Calculations on C7H3F2N (P21/m, monoclinic) (under an applied pressure of 2 GPa) with mBJ (remark: doubtful) yield a hole mass (harmonic mean over directions) of 2.586 m_e.
Calculations on interstitial N in SrSi7N10 (Pc) (in the growth that favours it most) with r²SCAN with HSE06 band edges yield a formation energy with Fermi level at valence band top (charge +2) of 1.33 eV, a formation energy with Fermi level at valence band top (charge +1) of 2.52 eV, a formation energy with Fermi level at valence band top (charge 0) of 4.12 eV, a formation energy with Fermi level at valence band top (charge -1) of 6.97 eV and a formation energy with Fermi level at valence band top (charge -2) of 10.83 eV.
With r²SCAN+rVV10, we obtain for AlGaS3 (P21/m, monoclinic) a calculated least direct gap of 2.40 eV.
Calculations on a-Ge0.25As0.4Se0.35 with r²SCAN+rVV10 (remark: a learned potential made the glass; this method failed its lab check; its conductivities tend to be low) yield a Allen-Feldman thermal conductivity (100 K) of 0.156 W/(m K), a Allen-Feldman thermal conductivity (150 K) of 0.167 W/(m K), a Allen-Feldman thermal conductivity (200 K) of 0.171 W/(m K), a Allen-Feldman thermal conductivity (250 K) of 0.174 W/(m K), a Allen-Feldman thermal conductivity (400 K) of 0.176 W/(m K) and a Allen-Feldman thermal conductivity (500 K) of 0.177 W/(m K).
With HSE06 hybrid DFT, we obtain for Na2Se2O7 (P-1, triclinic) a calculated band gap of 5.2 eV.
Calculations on LuAlB2O6 (R-3, rhombohedral) with r2SCAN meta-GGA yield an energy above hull of 10 meV/atom, a cohesive energy of 6.88 eV/atom and a density of 5.60 g/cm³.
With r2SCAN meta-GGA, we obtain for the (1 0 2) face of GaSc4Te (Pnma, orthorhombic) a surface energy of 0.9 J/m².
Calculations on fcc Pd(111) on top of fergusonite GdNbO4(110), fit 2 with r²SCAN+rVV10 yield a shortest distance across of 2.08 Å and an interface dipole of 1.63 eV.
Calculations on CaNi2Ga2 (P4/nmm) with r2SCAN meta-GGA yield an elastic constant (C11) of 145 GPa, an elastic constant (C12) of 51.3 GPa, an elastic constant (C13) of 92.4 GPa, an elastic constant (C33) of 114 GPa, an elastic constant (C44) of 33.8 GPa and an elastic constant (C66) of 15.5 GPa.
Calculations on zircon-type lutetium orthovanadate (I41/amd, tetragonal) with Boltzmann equation in the hybrid HSE06 yield a share of the lattice thermal conductivity that is tunnelling between modes at 300 K by the Boltzmann equation in HSE06 of 5.00 %, a ratio of the best direction's lattice thermal conductivity to the worst's at 300 K by the Boltzmann equation in HSE06 of 1.24, a lattice thermal conductivity in HSE06 at 300 K in the worst direction of 5.97 W/(m K), a mean width of the phonons, as a share of their frequency, at 300 K by the Boltzmann equation in HSE06 of 2.30 % and a mean lattice thermal conductivity at 300 K by the Boltzmann equation in HSE06 of 6.44 W/(m K). Experiment gives it a thermal conductivity of 7.5 W/(m K) (single crystal, along a, undoped, approximate literature average).
With r²SCAN+rVV10 with HSE06 band edges, we obtain for P21/m PbTi3O7(001) on F-43m BP(111)B a valence offset (film less substrate) of -2.05 eV and a conduction offset (film less substrate) of -0.713 eV.
With DFT (PBEsol), we obtain for 2H-copper(I) aluminate (P63/mmc, hexagonal) (under an applied pressure of 8 GPa) a lowest optical phonon at the zone centre (negative if imaginary) of 68.10 cm⁻¹, a mean lattice thermal conductivity at 300 K of 80.34 W/(m K), a lattice thermal conductivity across the c axis at 300 K of 75.36 W/(m K), a lattice thermal conductivity along the c axis at 300 K of 90.29 W/(m K) and a mean lattice thermal conductivity at 300 K with a single isotope of each element of 81.64 W/(m K). Measurements on CuAlO2 (delafossite, R-3m) at ambient pressure find a thermal conductivity of 3.5 W/(m K) (298 K) and a thermal conductivity of 3.5 W/(m K) (298 K, bulk material).
Calculations on RhNi2Ca2Ge2 (Pmma, orthorhombic) with r2SCAN meta-GGA yield a width of hyperbolic range of 0.00 eV and a mean interband ε2 from 800 to 2500 nm of 39.
Calculations on CoTiC (P-62m, hexagonal) with r2SCAN meta-GGA yield a plasma frequency of 2.14 eV, a rms Fermi velocity of 2.48 ×10⁵ m/s, a resistivity times mean free path of 28.9 ×10⁻¹⁶ Ω m², a lowest plasma frequency of 1.97 eV, a highest plasma frequency of 2.44 eV and a resistivity times mean free path along best axis of 24.7 ×10⁻¹⁶ Ω m².
Calculations on RuTa3Zr2 (P63/mmc, hexagonal) with r2SCAN meta-GGA yield a permittivity at 633 nm (ε1) of -7.7 and a permittivity at 633 nm (ε2) of 31.
With r²SCAN+rVV10, we obtain for C10H20Cl2CuN4O10 (P-1, triclinic) a volume of 9 Å³ per atom.
With DFT-LDA, we obtain for AlNiHf4 (I422, tetragonal) a density of states within about 0.2 eV of the Fermi level of 1.095 states/eV per atom.
With r2SCAN meta-GGA, we obtain for AlPtCa (Pnma, orthorhombic) a quadrupole coupling size (Al) of 3.73 MHz and a highest NQR line (Al) of 1.11 MHz.
Calculations on IrRh4Ta5 (P4/mmm, tetragonal) with r2SCAN meta-GGA yield a states at Fermi level with spin-orbit coupling of 0.71 per eV per atom and a cohesive energy with spin-orbit coupling of 7.03 eV/atom.
With rev-vdW-DF2, we obtain for Y2Pt3PdAl2 (P3m1) a density of states within about 0.2 eV of the Fermi level of 0.531 states/eV per atom.
With r²SCAN with independent particles and G0W0's gap, we obtain for lithium metagermanate (Li2GeO3) (Cmc21, orthorhombic) (based on the r2SCAN crystal structure) an electronic permittivity of 2.62.
With r²SCAN+rVV10 with HSE06 band edges, we obtain for the point defect H_{i} in GaSe2 (P1, triclinic) a zero phonon line (electron capture at charge +1) of 0.88 eV, a relaxation energy (electron capture at charge +1) of 0.59 eV, a mean phonon energy (electron capture at charge +1) of 44 meV and a classical barrier to nonradiative capture (electron capture at charge +1) of 0.03 eV.
Calculations on ZrPtCuSi2 (I-4m2) with r2SCAN meta-GGA yield a volume of 15 Å³ per atom.
Calculations on cubic CsMnF3 (Pm-3m) with r²SCAN+U yield a mean on site force constant (Cs) of 63 N/m, a mean on site force constant (Mn) of 132 N/m and a mean on site force constant (F) of 64 N/m.